First-principles data

crystal	space group	functional	result
β-manganese dioxide	-	PBE	volume of the conventional unit cell (Z = 2) 56.22 Å³
K2CaSnSe4	P2/m, No. 10	PBEsol	volume of the conventional unit cell (8 atoms) 224.9 Å³
Mg5NiO6	C2/m	r2SCAN	volume of the conventional unit cell 221.5 Å³; number of atoms in the cell 24; volume per atom 9.230 Å³
chalcopyrite BeSiP2	-	LAK	volume of the conventional unit cell (Z = 4) 270.7 Å³
HfSiC2	Pmm2, No. 25	PET-OMAD-S (machine-learned potential)	volume of the conventional unit cell 48.72 Å³; number of atoms in the cell 4
chalcopyrite-ordered InGaAs2	-	r2SCAN	volume of the conventional unit cell 407.5 Å³; number of atoms in the cell 16
Ti3Bi	Pm-3n	SCAN+rVV10	volume of the conventional unit cell (8 atoms) 145.2 Å³
HBO2 (metaboric acid)	P31, No. 144	r2SCAN	volume of the conventional unit cell 80.52 Å³; number of atoms in the cell 12